First-principles data

Mg4Ni3Cu (P4/mmm) by r²SCAN => zz component of the Mg electric-field-gradient tensor in its principal axis system -0.21 ×10²¹ V/m², EFG asymmetry parameter η at the Mg site 0.82, absolute value of the nuclear quadrupole coupling constant of magnesium 0.995 MHz, highest zero-field quadrupole resonance frequency of the Mg nuclei 0.271 MHz, zz component of the Cu electric-field-gradient tensor in its principal axis system 0.29 ×10²¹ V/m², EFG asymmetry parameter η at the Cu site 0.00
Hf2TaRu5B2 (P4/mbm) by r²SCAN => zz component of the Hf electric-field-gradient tensor in its principal axis system 6.65 ×10²¹ V/m², EFG asymmetry parameter η at the Hf site 0.93, absolute value of the nuclear quadrupole coupling constant of hafnium 542 MHz, highest zero-field quadrupole resonance frequency of the Hf nuclei 105 MHz, zz component of the Ta electric-field-gradient tensor in its principal axis system -2.65 ×10²¹ V/m², EFG asymmetry parameter η at the Ta site 0.00
W2MoS6 (P-6m2) by r2SCAN+rVV10 => zz component of the W electric-field-gradient tensor in its principal axis system -17.5 ×10²¹ V/m², EFG asymmetry parameter η at the W site 0.00, zz component of the Mo electric-field-gradient tensor in its principal axis system -7.79 ×10²¹ V/m², EFG asymmetry parameter η at the Mo site 0.00, absolute value of the nuclear quadrupole coupling constant of molybdenum 4.14 MHz, highest zero-field quadrupole resonance frequency of the Mo nuclei 1.24 MHz
ScW2Al4 (I4/mmm) by r²SCAN => zz component of the Al electric-field-gradient tensor in its principal axis system -3.30 ×10²¹ V/m², EFG asymmetry parameter η at the Al site 0.31, absolute value of the nuclear quadrupole coupling constant of aluminum 11.7 MHz, highest zero-field quadrupole resonance frequency of the Al nuclei 3.44 MHz
swedenborgite NaBe4SbO7 by r²SCAN => zz component of the Na electric-field-gradient tensor in its principal axis system 0.009 ×10²¹ V/m², EFG asymmetry parameter η at the Na site 0.00, absolute value of the nuclear quadrupole coupling constant of sodium 0.023 MHz, highest zero-field quadrupole resonance frequency of the Na nuclei 0.011 MHz, zz component of the Sb electric-field-gradient tensor in its principal axis system -0.29 ×10²¹ V/m², EFG asymmetry parameter η at the Sb site 0.00
Be2B24C (C222) by r²SCAN => zz component of the C electric-field-gradient tensor in its principal axis system 0.51 ×10²¹ V/m², EFG asymmetry parameter η at the C site 0.46
Cs3SrPu2O9 (Cm) by r2SCAN+U => zz component of the Sr electric-field-gradient tensor in its principal axis system -1.68 ×10²¹ V/m², EFG asymmetry parameter η at the Sr site 0.65, absolute value of the nuclear quadrupole coupling constant of strontium 12.4 MHz, highest zero-field quadrupole resonance frequency of the Sr nuclei 1.99 MHz
Bi2NiHfO6 (P21/c) by r2SCAN+U => zz component of the Bi electric-field-gradient tensor in its principal axis system -12.5 ×10²¹ V/m², EFG asymmetry parameter η at the Bi site 0.66, absolute value of the nuclear quadrupole coupling constant of bismuth 128 MHz, highest zero-field quadrupole resonance frequency of the Bi nuclei 20.6 MHz, zz component of the Ni electric-field-gradient tensor in its principal axis system -1.01 ×10²¹ V/m², EFG asymmetry parameter η at the Ni site 0.56
ScCoGa (C2/m) by r²SCAN => zz component of the Sc electric-field-gradient tensor in its principal axis system 1.86 ×10²¹ V/m², EFG asymmetry parameter η at the Sc site 0.96, absolute value of the nuclear quadrupole coupling constant of scandium 9.89 MHz, highest zero-field quadrupole resonance frequency of the Sc nuclei 1.91 MHz, zz component of the Co electric-field-gradient tensor in its principal axis system 5.03 ×10²¹ V/m², EFG asymmetry parameter η at the Co site 0.63
La8CO4N3 (R-3m) by r²SCAN => zz component of the C electric-field-gradient tensor in its principal axis system 0.12 ×10²¹ V/m², EFG asymmetry parameter η at the C site 0.00, zz component of the N electric-field-gradient tensor in its principal axis system 0.26 ×10²¹ V/m², EFG asymmetry parameter η at the N site 0.81, absolute value of the nuclear quadrupole coupling constant of nitrogen 0.131 MHz, highest zero-field quadrupole resonance frequency of the N nuclei 0.125 MHz
BaCaPt2 (P-6m2) by r²SCAN => zz component of the Ba electric-field-gradient tensor in its principal axis system 10.0 ×10²¹ V/m², EFG asymmetry parameter η at the Ba site 0.00, absolute value of the nuclear quadrupole coupling constant of barium 57.2 MHz, highest zero-field quadrupole resonance frequency of the Ba nuclei 28.6 MHz, zz component of the Ca electric-field-gradient tensor in its principal axis system 2.70 ×10²¹ V/m², EFG asymmetry parameter η at the Ca site 0.00
Nd2Cu2Cd (P4/mbm) by r²SCAN => zz component of the Cu electric-field-gradient tensor in its principal axis system 4.38 ×10²¹ V/m², EFG asymmetry parameter η at the Cu site 0.33, absolute value of the nuclear quadrupole coupling constant of copper 23.3 MHz, highest zero-field quadrupole resonance frequency of the Cu nuclei 11.9 MHz, zz component of the Cd electric-field-gradient tensor in its principal axis system 6.81 ×10²¹ V/m², EFG asymmetry parameter η at the Cd site 0.00